Hf2MgSc8 (C2/m)
functional: DFT (r2SCAN)
hull distance: 70 meV per atom
crystal binding energy relative to isolated atoms: 4.18 eV/atom
density of states at the Fermi level: 1.03 per eV per atom
unenhanced Sommerfeld coefficient γ: 26.6 mJ/(mol K²)
theoretical density: 4.61 g/cc
SOC-corrected formation energy: 0.058 eV/atom

HfLaCa2As4 (P2/m)
functional: r2SCAN+rVV10
hull distance: 108 meV per atom
crystal binding energy relative to isolated atoms: 4.81 eV/atom
density of states at the Fermi level: 0.50 per eV per atom
unenhanced Sommerfeld coefficient γ: 9.44 mJ/(mol K²)
theoretical density: 5.73 g/cc
SOC-corrected formation energy: -1.360 eV/atom

IrY2 (Pnma)
functional: DFT (r2SCAN)
hull distance: 27 meV per atom
crystal binding energy relative to isolated atoms: 5.86 eV/atom
density of states at the Fermi level: 1.00 per eV per atom
unenhanced Sommerfeld coefficient γ: 7.05 mJ/(mol K²)
theoretical density: 8.37 g/cc
SOC-corrected formation energy: -0.730 eV/atom

Ni9Hf2Te (P4/mmm)
functional: DFT (r2SCAN)
hull distance: 100 meV per atom
crystal binding energy relative to isolated atoms: 5.03 eV/atom
density of states at the Fermi level: 0.37 per eV per atom
unenhanced Sommerfeld coefficient γ: 10.4 mJ/(mol K²)
theoretical density: 11.05 g/cc
SOC-corrected formation energy: -0.289 eV/atom

TmRu2Si2 (I4/mmm)
functional: DFT (r2SCAN)
hull distance: 0.0 meV per atom
density of states at the Fermi level: 0.43 per eV per atom
unenhanced Sommerfeld coefficient γ: 5.05 mJ/(mol K²)
theoretical density: 8.75 g/cc

Al2Pd9Nb (P4/mmm)
functional: DFT (r2SCAN)
hull distance: 6 meV per atom
crystal binding energy relative to isolated atoms: 4.80 eV/atom
density of states at the Fermi level: 0.35 per eV per atom
unenhanced Sommerfeld coefficient γ: 10.0 mJ/(mol K²)
theoretical density: 10.35 g/cc

In5PtIr4 (P4/mmm)
functional: DFT (r2SCAN)
hull distance: 88 meV per atom
crystal binding energy relative to isolated atoms: 4.84 eV/atom
density of states at the Fermi level: 0.29 per eV per atom
unenhanced Sommerfeld coefficient γ: 6.8 mJ/(mol K²)
theoretical density: 15.09 g/cc
SOC-corrected formation energy: -0.192 eV/atom

CrWNb2 (P4/mmm)
functional: DFT (r2SCAN)
hull distance: 129 meV per atom
crystal binding energy relative to isolated atoms: 5.98 eV/atom
density of states at the Fermi level: 0.74 per eV per atom
unenhanced Sommerfeld coefficient γ: 6.92 mJ/(mol K²)
theoretical density: 10.92 g/cc
SOC-corrected formation energy: 0.107 eV/atom